r2SCAN meta-GGA run on RuCoNi2Si8 (ruthenium cobalt nickel silicide) in P4/mmm finished: volume of the unit cell (12 atoms) = 159.5 Å³, volume per atom = 13.29 Å³
r2SCAN meta-GGA run on HP-LaPtSn finished: volume of the unit cell = 215.2 Å³, number of atoms in the cell = 9, volume per atom = 23.91 Å³
OFR2 run on MnFe2Ru in I4/mmm finished: volume of the unit cell = 87.62 Å³, number of atoms in the cell = 8, volume per atom = 10.95 Å³
MACE-MPA-0 (machine-learned potential) run on ordered Si0.5Ge0.5O2 in P1 finished: volume of the unit cell (18 atoms) = 252.1 Å³